DFT results

Formula  Symmetry  Theory  Remark  Result
MoReN  Pnnm  r2SCAN meta-GGA  -  unit cell volume 139.7 Å³; number of formula units Z 4
LiBa2NpS6  C2/m  r2SCAN+rVV10  -  volume of the conventional unit cell (Z = 2) 486.6 Å³
Ba$_{3}$IrN$_{3}$  P6$_{3}$/m  GGA-PBE  -  unit-cell volume (14 atoms) 321.7 Å³; volume per atom 22.98 Å³
InSb4Se7  P-3m1  r2SCAN+rVV10  -  unit-cell volume 321.5 Å³; number of formula units Z 1
D022 VPd$_{3}$  -  r2SCAN meta-GGA  doubtful  cell volume (8 atoms) 115.7 Å³
PuCu5Al7  Imm2  r2SCAN meta-GGA  -  volume of the conventional unit cell 381.4 Å³; number of atoms in the cell 26
MgAgCl$_{3}$  P$\bar{3}$1m  r2SCAN meta-GGA  -  unit-cell volume (10 atoms) 231.8 Å³; volume per atom 23.18 Å³
Mg$_{2}$HfZrO$_{6}$  I4/m  GGA-PBEsol  -  unit-cell volume 244.1 Å³; number of formula units Z 2; volume per atom 12.20 Å³